Calculated properties

Task: estimate the HSE06 result for NaBaTi2O6 in P4/mmm, no. 123.
Answer: unit cell volume (10 atoms) 120.4 Å³ and volume per atom 12.04 Å³

Task: estimate the MACE-MPA-0+D3(BJ) (machine-learned potential) result for Ba2Ag2Bi2Se5S in Pm, no. 6.
Answer: unit cell volume 336.4 Å³ and number of formula units Z 1

Task: estimate the PBE+D3(BJ) result for In2PI in R3m, no. 160.
Answer: unit cell volume (hexagonal axes, 12 atoms) 405.3 Å³

Task: estimate the revPBE result for SrCaTi2O6 in Cmcm, no. 63.
Answer: unit cell volume 481.4 Å³ and number of formula units Z 4